Calculated properties

r²SCAN predicts that β-BaCu4S3 has a volume of the conventional unit cell (Z = 4) of 574.4 Å³.

LDA gives α-aluminum fluoride (R-3c) a cell volume V (hexagonal axes) of 240.5 Å³ and a number of formula units Z of 6.

SevenNet-0 (machine-learned potential) gives PtAu (R-3m) a unit-cell volume (hexagonal axes) of 101.0 Å³, a number of formula units Z of 3 and a volume per atom of 16.83 Å³.

r2SCAN+U predicts that Ba2MnO3 (C2/c) has a cell volume V of 856.3 Å³ and a number of atoms in the cell of 48.

HSEsol gives barium aluminum tantalate (Fm-3m) a unit-cell volume (40 atoms) of 492.5 Å³ and a volume per atom of 12.31 Å³.

HSE predicts that Sc2TiNbGe2 (P-4m2) has a unit cell volume of 112.1 Å³ and a number of atoms in the cell of 6.

r²SCAN predicts that Ni2Rh6Zn (C2/c) has a unit cell volume of 473.0 Å³, a number of atoms in the cell of 36 and a volume per atom of 13.14 Å³.

r²SCAN predicts that Nb2PdPtGe2 (Pmc21) has a cell volume V of 191.2 Å³ and a number of formula units Z of 2.

MACE-MPA-0 (machine-learned potential) predicts that ZrTaAlC (P-6m2) has a conventional cell volume of 250.8 Å³ and a number of formula units Z of 4.

r2SCAN+D4 predicts that TlGa3O4Cl4 (Fmm2) has a unit cell volume (48 atoms) of 828.8 Å³.

GGA-PBEsol predicts that alpha-quartz SiO2 (P3121) has a unit cell volume of 115.5 Å³ and a number of atoms in the cell of 9.

r2SCAN+rVV10 gives Rb3Na3MgBr8 (R-3m) a unit-cell volume (hexagonal axes) of 1483 Å³ and a number of atoms in the cell of 45.

SevenNet-l3i5 (machine-learned potential) gives SrSnF6 (P312) a unit cell volume of 144.6 Å³, a number of formula units Z of 1 and a volume per atom of 18.07 Å³.

GAM predicts that Lu2NiO4 (Fmmm) has a unit cell volume of 340.7 Å³ and a number of atoms in the cell of 28.

rigid-ion Morse (force field) gives Ba2ZrTiO6 (Pmm2) (remark: doubtful) a volume of the conventional unit cell (10 atoms) of 138.5 Å³.

r²SCAN predicts that Mg3Nb2O8 (Cmce) has a cell volume (52 atoms) of 623.0 Å³ and a volume per atom of 11.98 Å³.

HSE predicts that ZrV2O7 (Pa-3) has a cell volume V of 702.4 Å³ and a number of formula units Z of 4.

r2SCAN+rVV10 predicts that ordered Sn0.5Si0.5O2 (Cmmm) has a volume of the unit cell of 117.5 Å³ and a number of atoms in the cell of 12.

r²SCAN gives half-Heusler lithium zinc arsenide a unit cell volume (Z = 4) of 206.0 Å³.

r²SCAN gives Mn3Co4Sb (I4/mmm) a cell volume of 198.2 Å³ and a number of formula units Z of 2.

GGA-PBE predicts that WNb2CN2 (Immm) has a unit cell volume of 128.8 Å³ and a number of atoms in the cell of 12.

SevenNet-0 (machine-learned potential) gives Ti5C2N3 (Immm) a cell volume V (20 atoms) of 196.5 Å³.

PET-OMat-S (machine-learned potential) predicts that Mn3Co4Ge (Fmmm) has a unit cell volume (Z = 4) of 371.0 Å³.

PET-MAD-S 1.6 (machine-learned potential) predicts that HfSnS4 (Imma) has a conventional cell volume of 562.8 Å³, a number of atoms in the cell of 24 and a volume per atom of 23.45 Å³.

HSE predicts that BaCaNi2Si2 (P4mm) has a volume of the unit cell of 140.0 Å³, a number of atoms in the cell of 6 and a volume per atom of 23.34 Å³.

r²SCAN predicts that LaHo3S6 (P21/m) has a volume of the unit cell of 474.6 Å³, a number of formula units Z of 2 and a volume per atom of 23.73 Å³.

r²SCAN gives Ba2ZnMoO6 (Pmc21) a volume of the unit cell (20 atoms) of 321.6 Å³.

GGA-PBEsol predicts that Pd4Au4Bi (I4/mmm) has a cell volume of 300.2 Å³, a number of formula units Z of 2 and a volume per atom of 16.68 Å³.

r2SCAN+rVV10 predicts that NaBi3Se5 (C2/m) has a volume of the conventional unit cell (Z = 4) of 1013 Å³ and a volume per atom of 28.15 Å³.

r²SCAN predicts that KLiF2 (P4/nmm) has a cell volume V of 105.0 Å³ and a number of formula units Z of 2.

PET-OMat-S+D3(BJ) (machine-learned potential) gives antimony telluride (C2/m) a cell volume V (20 atoms) of 621.0 Å³.

GGA-PBEsol predicts that NbN (I41md) has a unit cell volume (Z = 4) of 85.22 Å³ and a volume per atom of 10.65 Å³.